Computed values

* CsPbScTe3 (P2_1/m, #11): r2SCAN+rVV10 VBM-referenced center of mass of the occupied Sc 3d partial DOS -2.11 eV, tellurium 5s occupation number per atom 1.8, VBM-referenced center of mass of the occupied Te 5s partial DOS -10.70 eV, tellurium 5p occupation number per atom 4.7, VBM-referenced center of mass of the occupied Te 5p partial DOS -2.15 eV
* CsYCoBr6 (C2, #5): r2SCAN+U+rVV10 VBM-referenced center of mass of the occupied Br 4p partial DOS -1.35 eV
* TlHg2InBr8 (P-1, #2): r2SCAN+rVV10 VBM-referenced center of mass of the occupied In 5s partial DOS -6.01 eV, indium 5p occupation number per atom 1.5, bromine 4p occupation number per atom 5.4, VBM-referenced center of mass of the occupied Br 4p partial DOS -1.76 eV
* Cs3Ge2I7 (I4/mmm, #139): r2SCAN+rVV10 VBM-referenced center of mass of the occupied I 5p partial DOS -2.25 eV
* PbTe (Cmcm, #63): r2SCAN+rVV10 VBM-referenced center of mass of the occupied Te 5p partial DOS -1.86 eV
* Ag3InGa8Se14 (Cm): r2SCAN+rVV10 VBM-referenced center of mass of the occupied Ga 4s partial DOS -7.31 eV, gallium 4p occupation number per atom 1.7, selenium 4p occupation number per atom 4.5, VBM-referenced center of mass of the occupied Se 4p partial DOS -2.71 eV
* InCrVCl6 (P312, #149): r2SCAN+U+rVV10 VBM-referenced center of mass of the occupied V 3d partial DOS -1.14 eV, chlorine 3p occupation number per atom 5.5, VBM-referenced center of mass of the occupied Cl 3p partial DOS -3.98 eV
* LaAt2Br (Cmcm, #63): r2SCAN+rVV10 VBM-referenced center of mass of the occupied Br 4p partial DOS -2.60 eV
* Rb2TiBr2Cl4 (I4/mmm, #139): r2SCAN+rVV10 VBM-referenced center of mass of the occupied Cl 3p partial DOS -1.95 eV
* RbTl3Cl4 (Cmmm, #65): r2SCAN+rVV10 VBM-referenced center of mass of the occupied Cl 3p partial DOS -2.13 eV
* PdSnS3 (C2/m): r2SCAN+rVV10 VBM-referenced center of mass of the occupied S 3p partial DOS -2.88 eV
* AcTeCl (P4/nmm, #129): r2SCAN+rVV10 VBM-referenced center of mass of the occupied Te 5p partial DOS -1.44 eV, chlorine 3p occupation number per atom 5.3, VBM-referenced center of mass of the occupied Cl 3p partial DOS -4.28 eV
* SrCeCuSe2S (Cmcm): r2SCAN+rVV10 VBM-referenced center of mass of the occupied Se 4p partial DOS -3.29 eV, sulfur 3p occupation number per atom 4.9, VBM-referenced center of mass of the occupied S 3p partial DOS -4.16 eV
* BaLaCuSe3 (Pnma): r2SCAN+rVV10 VBM-referenced center of mass of the occupied Cu 3d partial DOS -1.85 eV, selenium 4p occupation number per atom 5.0, VBM-referenced center of mass of the occupied Se 4p partial DOS -2.65 eV
* Co2Sn3Se3 (R-3, #148): r2SCAN meta-GGA VBM-referenced center of mass of the occupied Se 4p partial DOS -3.74 eV
* MnInBr2Cl (P2_1/m, #11): r2SCAN+U+rVV10 VBM-referenced center of mass of the occupied Br 4p partial DOS -2.43 eV, chlorine 3p occupation number per atom 5.5, VBM-referenced center of mass of the occupied Cl 3p partial DOS -2.78 eV
* CuAsS2 (R-3): r2SCAN meta-GGA VBM-referenced center of mass of the occupied S 3p partial DOS -3.83 eV
* RbBiHgCl6 (P-31c, #163): r2SCAN+rVV10 VBM-referenced center of mass of the occupied Hg 5d partial DOS -5.02 eV, chlorine 3p occupation number per atom 5.5, VBM-referenced center of mass of the occupied Cl 3p partial DOS -1.48 eV
* TlHgBr5 (C2/c, #15): r2SCAN+rVV10 VBM-referenced center of mass of the occupied Br 4p partial DOS -1.57 eV
* CuCrHfS4 (Cm, #8): r2SCAN meta-GGA VBM-referenced center of mass of the occupied S 3p partial DOS -3.40 eV
* K2Li2PaSe4 (C2/m, #12): r2SCAN+rVV10 VBM-referenced center of mass of the occupied Se 4p partial DOS -2.89 eV
* PdGa2I6Br2 (C2/m): r2SCAN+rVV10 VBM-referenced center of mass of the occupied I 5p partial DOS -1.76 eV, bromine 4p occupation number per atom 5.3, VBM-referenced center of mass of the occupied Br 4p partial DOS -1.71 eV
* La3SI7 (P3m1): r2SCAN+rVV10 VBM-referenced center of mass of the occupied I 5p partial DOS -1.13 eV
* Cu2ZrSe2S (C2/m, #12): r2SCAN meta-GGA VBM-referenced center of mass of the occupied S 3p partial DOS -3.83 eV
* MnGa2TeS3 (P1, #1): r2SCAN meta-GGA VBM-referenced center of mass of the occupied Te 5s partial DOS -10.44 eV, tellurium 5p occupation number per atom 4.4, VBM-referenced center of mass of the occupied Te 5p partial DOS -1.86 eV, sulfur 3p occupation number per atom 4.7, VBM-referenced center of mass of the occupied S 3p partial DOS -2.84 eV